BaAuSn2 (Cmcm); r2SCAN; N(E_F): 0.30 per eV per atom
Sc2Zr3In3 (Pmmm); r2SCAN; N(E_F): 0.84 per eV per atom
Ni2Pt3 (R-3m); r2SCAN; N(E_F): 0.47 per eV per atom
Y6Rh5Ga (Immm); r2SCAN; N(E_F): 0.49 per eV per atom
NbVCu2Ge4 (P4mm); r2SCAN; N(E_F): 0.23 per eV per atom
BaNi2P3 (Cmcm); r2SCAN; N(E_F): 0.30 per eV per atom
Y3Ni8Rh (R-3m); r2SCAN; N(E_F): 0.72 per eV per atom
SrAg2ZnSn (Imm2); r2SCAN; N(E_F): 0.30 per eV per atom
Ir4Si5 (P2_1/m); r2SCAN; N(E_F): 0.14 per eV per atom
Ho10Mn13C18 (I-43m); r2SCAN; N(E_F): 0.11 per eV per atom
TiTa2Ru (I4/mmm); r2SCAN; N(E_F): 0.62 per eV per atom
Mg2FeRuAs2 (C2/m); r2SCAN; N(E_F): 0.45 per eV per atom